DFT results

Crystal, Space group, Functional, Result
Sc2In3BN6, Cm, DFT-PBE, volume of the unit cell (Z = 2) 330.6 Å³
BaPbTa15O32, R3, MACE-MPA-0 (machine-learned potential), unit cell volume (hexagonal axes) 1917 Å³; number of atoms in the cell 147
Al2PSb, P4/mmm, DFT-PBEsol, volume of the unit cell 79.18 Å³; number of formula units Z 1
Sn2SSe, Pmn21, DFT-PBE, unit-cell volume (8 atoms) 214.9 Å³
In2AlO4F, Pnma, r2SCAN+rVV10, volume of the unit cell 361.6 Å³; number of atoms in the cell 32
La8As2Sb2SeS3, C2/m, DFT-r2SCAN, cell volume (32 atoms) 939.3 Å³; volume per atom 29.35 Å³
CaNi5GeSi2, Cmcm, DFT-r2SCAN, volume of the conventional unit cell (Z = 4) 501.1 Å³
TiNbSn, I4/mmm, DFT-r2SCAN, unit cell volume 234.2 Å³; number of formula units Z 4; volume per atom 19.52 Å³